Simulation summary

With r2SCAN, we obtain for B6 Er2 Ni21 (Fm3̄m) a stiffness coefficient c11 of 327 GPa, a stiffness coefficient c12 of 168 GPa and a stiffness coefficient c44 of 90.2 GPa.

With r2SCAN, we obtain for ScPd2In3 (Pmc21) a stiffness coefficient c44 of 30.5 GPa, a stiffness coefficient c55 of 51.1 GPa and a stiffness coefficient c66 of 39.9 GPa.

Calculations on Hf1 Sc1 Te4 (P2/m) with r2SCAN+rVV10 yield a stiffness coefficient c44 of 24.4 GPa, a stiffness coefficient c55 of 10.1 GPa, a stiffness coefficient c66 of 10.0 GPa, a stiffness coefficient c15 of 0.2 GPa, a stiffness coefficient c25 of -3.9 GPa and a stiffness coefficient c35 of 3.8 GPa.

With r2SCAN+rVV10, we obtain for Sc1 Se4 Te1 (C2/m) a stiffness coefficient c44 of 30.9 GPa, a stiffness coefficient c55 of 11.0 GPa, a stiffness coefficient c66 of 4.3 GPa, a stiffness coefficient c15 of -1.8 GPa, a stiffness coefficient c25 of -1.6 GPa and a stiffness coefficient c35 of -10.3 GPa.

With r2SCAN, we obtain for Ag3 Mg4 (I4/mmm) a stiffness coefficient c11 of 83.3 GPa, a stiffness coefficient c12 of 56.9 GPa, a stiffness coefficient c13 of 53.5 GPa, a stiffness coefficient c33 of 75.0 GPa, a stiffness coefficient c44 of 54.7 GPa and a stiffness coefficient c66 of 54.8 GPa.

With r2SCAN, we obtain for ordered Sr₀.₂₅Ca₀.₇₅Si (Pmm2) a stiffness coefficient c44 of 34.8 GPa, a stiffness coefficient c55 of 35.5 GPa and a stiffness coefficient c66 of 52.6 GPa.

Calculations on Cr1 O5 Sb1 (C2/c) with r2SCAN+U yield a stiffness coefficient c11 of 75.2 GPa, a stiffness coefficient c12 of 60.0 GPa, a stiffness coefficient c13 of 34.7 GPa, a stiffness coefficient c22 of 123 GPa, a stiffness coefficient c23 of 38.5 GPa and a stiffness coefficient c33 of 197 GPa.

Calculations on Ag1 Ho1 Sn1 (P6₃mc) with r2SCAN yield a stiffness coefficient c11 of 149 GPa, a stiffness coefficient c12 of 72.9 GPa, a stiffness coefficient c13 of 41.0 GPa, a stiffness coefficient c33 of 123 GPa and a stiffness coefficient c44 of 53.5 GPa.

Calculations on Na2 Se3 Zr1 (C2/m) with r2SCAN yield a stiffness coefficient c46 of 5.6 GPa.

With r2SCAN+U, we obtain for Ba1 Fe2 O8 P2 (P1) a stiffness coefficient c11 of 181 GPa, a stiffness coefficient c12 of 72.1 GPa, a stiffness coefficient c13 of 44.0 GPa, a stiffness coefficient c22 of 192 GPa, a stiffness coefficient c23 of 44.3 GPa and a stiffness coefficient c33 of 73.1 GPa.

With r2SCAN+rVV10, we obtain for Au2 Sb1 Sr2 (Immm) a stiffness coefficient c44 of 10.1 GPa, a stiffness coefficient c55 of 30.9 GPa and a stiffness coefficient c66 of 24.6 GPa.

Calculations on AgSO₄·H₂O (P1̄) with r2SCAN yield a stiffness coefficient c11 of 76.5 GPa, a stiffness coefficient c12 of 29.5 GPa, a stiffness coefficient c13 of 22.3 GPa, a stiffness coefficient c22 of 55.1 GPa, a stiffness coefficient c23 of 22.3 GPa and a stiffness coefficient c33 of 42.6 GPa.

Calculations on CuAu-I Ga₀.₅Al₀.₅As with r2SCAN yield a stiffness coefficient c11 of 144 GPa, a stiffness coefficient c12 of 25.6 GPa, a stiffness coefficient c13 of 52.9 GPa, a stiffness coefficient c33 of 117 GPa, a stiffness coefficient c44 of 58.8 GPa and a stiffness coefficient c66 of 32.1 GPa.

With r2SCAN, we obtain for Ag2 Ba1 F2 S2 Sr1 (P4mm) a stiffness coefficient c11 of 112 GPa, a stiffness coefficient c12 of 33.9 GPa, a stiffness coefficient c13 of 46.1 GPa, a stiffness coefficient c33 of 77.7 GPa, a stiffness coefficient c44 of 31.8 GPa and a stiffness coefficient c66 of 24.6 GPa.

With r2SCAN+U, we obtain for La2CoSnO6 (C2/m) a stiffness coefficient c44 of 51.5 GPa, a stiffness coefficient c55 of 61.9 GPa, a stiffness coefficient c66 of 41.7 GPa, a stiffness coefficient c15 of -28.3 GPa, a stiffness coefficient c25 of -9.1 GPa and a stiffness coefficient c35 of -25.6 GPa.

Calculations on Au1 Cu6 Pd1 (P4/mmm) with r2SCAN yield a stiffness coefficient c11 of 213 GPa, a stiffness coefficient c12 of 141 GPa, a stiffness coefficient c13 of 144 GPa, a stiffness coefficient c33 of 210 GPa, a stiffness coefficient c44 of 88.0 GPa and a stiffness coefficient c66 of 83.9 GPa.

With r2SCAN, we obtain for Cu1 F2 O3 W1 (P2₁/m) a stiffness coefficient c44 of 86.0 GPa, a stiffness coefficient c55 of 44.4 GPa, a stiffness coefficient c66 of 39.3 GPa, a stiffness coefficient c15 of -14.1 GPa, a stiffness coefficient c25 of -3.9 GPa and a stiffness coefficient c35 of -40.3 GPa.

With r2SCAN+rVV10, we obtain for C2H5Cl (P21/c) a stiffness coefficient c46 of 1.5 GPa.

Calculations on La6P2TeSe3 (C2/m) with r2SCAN+rVV10 yield a stiffness coefficient c11 of 164 GPa, a stiffness coefficient c12 of 23.9 GPa, a stiffness coefficient c13 of 29.2 GPa, a stiffness coefficient c22 of 124 GPa, a stiffness coefficient c23 of 70.4 GPa and a stiffness coefficient c33 of 116 GPa.

With r2SCAN, we obtain for Sr3Zn2Ga2 (C2/m) a stiffness coefficient c11 of 54.4 GPa, a stiffness coefficient c12 of 19.8 GPa, a stiffness coefficient c13 of 22.1 GPa, a stiffness coefficient c22 of 63.8 GPa, a stiffness coefficient c23 of 17.0 GPa and a stiffness coefficient c33 of 63.6 GPa.

With r2SCAN, we obtain for Co1 Ti1 Zn1 (P4mm) a stiffness coefficient c11 of 207 GPa, a stiffness coefficient c12 of 94.1 GPa, a stiffness coefficient c13 of 98.0 GPa, a stiffness coefficient c33 of 197 GPa, a stiffness coefficient c44 of 85.4 GPa and a stiffness coefficient c66 of 97.5 GPa.

Calculations on C₈H₂₀Br₄N₂Pb (P2₁/c) with r2SCAN+rVV10 yield a stiffness coefficient c44 of 8.2 GPa, a stiffness coefficient c55 of 6.3 GPa, a stiffness coefficient c66 of 3.5 GPa, a stiffness coefficient c15 of -2.5 GPa, a stiffness coefficient c25 of -4.1 GPa and a stiffness coefficient c35 of -1.9 GPa.

With r2SCAN, we obtain for F8 Sc2 Zn1 (C2/m) a stiffness coefficient c46 of 9.7 GPa.

With r2SCAN+rVV10, we obtain for Co1 Cs2 S2 (Ibam) a stiffness coefficient c44 of 0.9 GPa, a stiffness coefficient c55 of 16.4 GPa and a stiffness coefficient c66 of 2.4 GPa.

With r2SCAN and HSE06, we obtain for wurtz-stannite Cu₂FeSiS₄ a stiffness coefficient c44 of 29.1 GPa, a stiffness coefficient c55 of 28.2 GPa and a stiffness coefficient c66 of 29.7 GPa.

Calculations on Sc4CoRhCu2 (R-3m) with r2SCAN yield a stiffness coefficient c11 of 170 GPa, a stiffness coefficient c12 of 75.9 GPa, a stiffness coefficient c13 of 71.6 GPa, a stiffness coefficient c33 of 175 GPa, a stiffness coefficient c44 of 43.1 GPa and a stiffness coefficient c14 of -5.9 GPa.

With r2SCAN, we obtain for MgGaAlS4 (Imma) a stiffness coefficient c44 of 65.7 GPa, a stiffness coefficient c55 of 60.9 GPa and a stiffness coefficient c66 of 29.6 GPa.

Calculations on Mn1 O6 Sr2 Ta1 (P2₁/c) with r2SCAN+U yield a stiffness coefficient c11 of 275 GPa, a stiffness coefficient c12 of 87.5 GPa, a stiffness coefficient c13 of 124 GPa, a stiffness coefficient c22 of 295 GPa, a stiffness coefficient c23 of 111 GPa and a stiffness coefficient c33 of 202 GPa.

Calculations on Mn1 O7 Te1 V2 (P1̄) with r2SCAN+U yield a stiffness coefficient c45 of 0.0 GPa, a stiffness coefficient c46 of -3.6 GPa and a stiffness coefficient c56 of 0.2 GPa.

Calculations on ordered Ta₀.₅Nb₀.₅P (Imm2) with r2SCAN yield a stiffness coefficient c11 of 362 GPa, a stiffness coefficient c12 of 157 GPa, a stiffness coefficient c13 of 131 GPa, a stiffness coefficient c22 of 365 GPa, a stiffness coefficient c23 of 130 GPa and a stiffness coefficient c33 of 296 GPa.

With r2SCAN+rVV10, we obtain for Ag2 Ge1 Se4 Sn1 (Pmn2₁) a stiffness coefficient c44 of 4.2 GPa, a stiffness coefficient c55 of 12.4 GPa and a stiffness coefficient c66 of 7.7 GPa.

With r2SCAN, we obtain for La4 O9 Zn3 (Pnma) a stiffness coefficient c44 of 53.9 GPa, a stiffness coefficient c55 of 58.7 GPa and a stiffness coefficient c66 of 49.5 GPa.